Calculated properties

compound & symmetry & functional & result \\
\hline
HfCu₄Ag & F4̄3m & DFT (r2SCAN) & cell volume 328.8 Å³; number of formula units Z 4 \\
Bi₄Sb₃Se & Pm & DFT-LDA & cell volume 242.2 Å³; number of atoms in the cell 8 \\